{"compound": "LiMgAuSn", "space_group": "F-43m", "method": "r2SCAN meta-GGA", "plasma frequency ωp [eV]": 3.93, "Fermi velocity vF (rms) [×10⁵ m/s]": 9.02, "bulk resistivity × electron mean free path [×10⁻¹⁶ Ω m²]": 31.3}
{"compound": "KFeZrS3", "space_group": "Cmcm", "method": "r2SCAN meta-GGA", "plasma frequency ωp [eV]": 1.01, "Fermi velocity vF (rms) [×10⁵ m/s]": 1.96, "bulk resistivity × electron mean free path [×10⁻¹⁶ Ω m²]": 113, "minimum plasma frequency [eV]": 0.12, "largest principal plasma frequency [eV]": 1.42, "product of resistivity and electron mean free path along the most favourable axis [×10⁻¹⁶ Ω m²]": 62.9}